DFT results

formula  symmetry  method  result
Ba3Y2UO9  P-3m1  HSE06 hybrid DFT  calculated minimum direct energy gap 3.66 eV; bandgap calculated with spin–orbit coupling (SOC) 3.55 eV; calculated minimum vertical band gap in the presence of SOC 3.55 eV
1:2 ordered perovskite barium magnesium niobate  -  HSE06 hybrid DFT  calculated minimum direct energy gap 4.50 eV